Calculated properties

At the r2SCAN level, Be2FeRuSi2 (beryllium iron ruthenium silicide) (space group Amm2, no. 38) shows a cell volume V of 125.0 Å³, a number of atoms in the cell of 12 and a volume per atom of 10.42 Å³.
According to EAM (force field), FeCo2Ni (space group R3m) has a cell volume V (hexagonal axes) of 134.0 Å³ and a number of atoms in the cell of 12.
At the r2SCAN level, LaNi3Ge2 (space group P63/mmc) shows a cell volume V of 194.0 Å³ and a number of atoms in the cell of 12.
According to r2SCAN+rVV10, SrFeSi (strontium iron silicide) (space group P4/nmm, no. 129) has a cell volume V of 144.1 Å³ and a number of atoms in the cell of 6.